Q: What does r2SCAN+rVV10 give for Ag3InTiSe4 (space group #215)?
A: The formation energy is -0.49 eV/atom.

Task: estimate the r²SCAN result for ordered Ge0.5Si0.5O2 (space group #109) (-2% uniaxial strain along [110]).
Answer: lowest ω_opt(Γ) (< 0 if imaginary) 203.1 cm⁻¹, directionally averaged lattice thermal conductivity κL at room temperature 34.84 W m-1 K-1, lattice thermal conductivity perpendicular to the c axis at room temperature 31.16 W m-1 K-1, c-axis component of the lattice thermal conductivity tensor at room temperature 42.18 W m-1 K-1 and κl,avg (300 K, no isotope scattering) 36.23 W m-1 K-1